We ran r2SCAN on Ir6Sn5B2 (P-62m) and found that its shear modulus is 71.0 GPa, its Young's modulus is 190 GPa, its Poisson ratio is 0.34, its density is 13.7 g/cm³, its hydrostatic bulk modulus is 192 GPa and its universal anisotropy index is 1.6.
We ran r2SCAN on Mg3Rh2Ga9 (Immm) and found that its volume is 17 Å³/atom.
We ran r²SCAN+SOC on PbHgSTe (Pmm2) and found that its calculated smallest direct gap is 0.952 eV.
We ran r²SCAN+rVV10 on K2PmHoTe4 (P2/m) and found that its distance to the next valence band is 0.00 eV.
When BaCaZn (P4/nmm) is calculated with PBEsol, the resistivity times mean free path, ρλ (in the basal plane) is 14.96 10⁻¹⁶ Ω m², the resistivity times mean free path, ρλ (along c) is 30.02 10⁻¹⁶ Ω m², the Poisson's ratio (Hill average) is 0.224, the longitudinal speed of sound in a polycrystal is 3.077 km/s, the transverse speed of sound in a polycrystal is 1.835 km/s and the elastic Debye temperature is 186.7 K.
We ran r²SCAN+SOC on NaAsTe2 (C2) and found that its valence spin splitting is 140 meV and its conduction spin splitting is 22 meV.
We ran r2SCAN on LaRhSi3 (I4mm) and found that its lattice constant a is 4.273 Å, its lattice constant c is 9.861 Å, its density is 6.015 g/cm³ and its mean distance to the nearest neighbour is 2.539 Å. When LaRhSi3 (I4mm) is measured, a = 4.269, c = 9.829 Å (BaNiSn3 type, powder x-ray diffraction).
We ran r²SCAN+rVV10 on SrCu2O4 (011) (Fmmm) and found that its surface ionization energy is 5.6 eV.
We ran r²SCANh on Mn5Si3O12 (Ia-3d) and found that its isotropic shear modulus is 60.2 GPa, its isotropic Young's modulus is 160 GPa and its isotropic Poisson's ratio is 0.331.
We ran r²SCAN+rVV10 on C6H8Cl2N2Pt (P2/c) and found that its nearest neighbours (N–H) is 1.02 Å, its nearest neighbours (H–C) is 1.08 Å, its nearest neighbours (C–C) is 1.38 Å, its nearest neighbours (N–Pt) is 2.03 Å and its nearest neighbours (Pt–Cl) is 2.33 Å.
We ran r²SCAN+U on Mn2Si2O7 (Cmcm) and found that its elastic constant (C44) is 71.1 GPa, its elastic constant (C55) is 20.1 GPa and its elastic constant (C66) is 13.2 GPa.
We ran HSE06 on Ba2InSbO6 (Fm-3m) and found that its calculated least direct gap is 2.62 eV.
When LaTiSb2 (P4/nmm) is calculated with r²SCAN+rVV10, the bulk modulus is 73 GPa.
We ran r2SCAN on Y2OsB6 (Pbam) and found that its states at Fermi level with spin-orbit coupling is 0.07 per eV per atom and its cohesive energy with spin-orbit coupling is 6.61 eV/atom.
We ran r2SCAN on Y4Mg3Mn2 (P2/m) and found that its elastic constant (C44) is 35.8 GPa, its elastic constant (C55) is 31.1 GPa, its elastic constant (C66) is 18.9 GPa, its elastic constant (C15) is 0.4 GPa, its elastic constant (C25) is 1.8 GPa and its elastic constant (C35) is -1.8 GPa.
When F on the O site in a-Te33.33O66.67 (avg. over sites, EF = 0 at the VBM, F2 and O2 molecule references) is calculated with r2SCAN (remark: the same calculation in HSE06 failed its lab check; a learned potential made the glass), the formation energy (charge +1) is -2.52 eV, the formation energy (charge 0) is -0.16 eV and the formation energy (charge -1) is 1.33 eV.